First-principles data

rhombohedral YBiZrO5 (11-20) in R3m / r2SCAN+rVV10 / E_surf 0.94 J m⁻²
triclinic NiP3O9 in P-1 / r2SCAN+U / theoretical band gap Eg 0.53 eV
monoclinic LiCaPuO5 in C2/c / r2SCAN+U / first-neighbor distance r(Pu–O) 1.89 angstrom / first-neighbor distance r(Li–O) 1.92 angstrom / first-neighbor distance r(Ca–O) 2.27 angstrom
Ga4AsP3 in P-43m / r²SCAN / powder d_eff 43.9 pm/V / largest nonlinear optical coefficient d with fundamental and second harmonic polarised in the same direction 60.0 pm/V / index of refraction 3.134 / Miller coefficient 0.064 pm/V